With r2SCAN+rVV10, we obtain for CaAgBiSe₃ (space group P2₁/m) an energy above hull (E_hull) of 80 meV per atom, an energy of cohesion of 3.59 eV atom⁻¹, a crystal density of 6.44 g/cc and a spin-orbit-corrected formation energy per atom of -0.869 eV atom⁻¹. With SevenNet-l3i5+D3(BJ) (machine-learned potential), we obtain for In2SbAs (space group P-4m2) (+1% uniaxial strain along [110]) a volume of 32 A^3/atom. With r2SCAN+U, we obtain for YMnAlO₅ (space group Pbam) (remark: without LO-TO splitting) a highest Γ-point phonon frequency of 812 cm-1. Calculations on HoMg (space group Pm-3m) with r2SCAN meta-GGA yield a distance between the nearest holmium and magnesium atoms of 3.27 Å. With r2SCAN+D3(BJ), we obtain for YInBr6 (space group C2) a me* of 0.76 m_e. With a test of r2SCAN+U's magnetic order (no splitting calculated), we obtain for GaVO₃ (space group R3c) (remark: not an altermagnet) a mean AM spin splitting at the HSE06 level of 0.000 eV. With r2SCAN meta-GGA, we obtain for TiPd6Ag (space group P4/mmm) a first-neighbor distance r(Pd–Pd) of 2.72 Å, a distance between the nearest titanium and palladium atoms of 2.72 Å and a distance between the nearest palladium and silver atoms of 2.77 Å. With r2SCAN+rVV10, we obtain for scandium disilicate (110) with a MgAu(100) overlayer a minimum interfacial distance of 2.00 Å and an interface dipole potential of 0.493 eV. Calculations on Hf₄ZnN₂ (space group Cmcm) with r2SCAN meta-GGA yield a crystal density of 12.88 g/cc, an energy relative to competing phases of 10 meV per atom, an energy of cohesion of 6.45 eV atom⁻¹ and an electronic density of states at the Fermi level N(EF) of 0.26 per eV per atom. Calculations on Fe₂CoAl (space group Pmmm) with r2SCAN meta-GGA yield a crystal density of 6.96 g/cc, an energy relative to competing phases of 80 meV per atom, an energy of cohesion of 4.62 eV atom⁻¹ and an electronic density of states at the Fermi level N(EF) of 0.62 per eV per atom. Calculations on BaY2Se4 (space group Pnma) (at 600 K) with r2SCAN+rVV10 yield a lattice contribution to the thermal conductivity of 1.4 W/mK, a lattice thermal conductivity without isotope scattering of 1.4 W/mK, a lattice thermal conductivity κL for 100 nm grains of 1.2 W/mK, a lattice contribution to the thermal diffusivity of 0.96 mm²/s, an isochoric volumetric heat capacity of 1.43 MJ/(m³ K) and an anharmonic phonon line width in % of frequency (heat-capacity-weighted average) of 2.7. With r2SCAN meta-GGA, we obtain for CaCu₂Ge₂ (space group I4/mmm) a room-temperature resistivity of 10 micro-ohm cm. Calculations on Sr₂ErReO₆ (space group Fm-3m) with r2SCAN meta-GGA yield a Sr-4d N(EF) per eV per Sr atom of 0.070, an Er-5d N(EF) per eV per Er atom of 0.040, a Re-5d N(EF) per eV per Re atom of 1.90 and an O-2p N(EF) per eV per O atom of 0.19. Calculations on Gd₂Ni₂Al (space group Immm) with r2SCAN meta-GGA yield a D(EF) of 0.71 per eV per atom. With r2SCAN meta-GGA, we obtain for Mg₃PtCu₂ (space group P-3m1) a ρλ along the worst axis of 10.6 ×10⁻¹⁶ Ω m². Calculations on P4/mmm SrNb4O6(001) on P4/nmm BaHfN2(001) with r2SCAN+rVV10 yield a minimum interfacial distance of 2.20 Å and an interface dipole potential of 2.24 eV.